- HgMgSe (Hg content 37.5%)/HgMgSe (Hg content 50%) interface on GaSb(001): HSE06 with spin–orbit coupling barrier height for electrons going from Hg<sub>0.375</sub>Mg<sub>0.625</sub>Se to Hg<sub>0.5</sub>Mg<sub>0.5</sub>Se -0.210 eV, barrier height for holes going from Hg<sub>0.375</sub>Mg<sub>0.625</sub>Se to Hg<sub>0.5</sub>Mg<sub>0.5</sub>Se -0.088 eV, calculated band gap of Hg<sub>0.375</sub>Mg<sub>0.625</sub>Se 1.657 eV, calculated band gap of Hg<sub>0.5</sub>Mg<sub>0.5</sub>Se 1.359 eV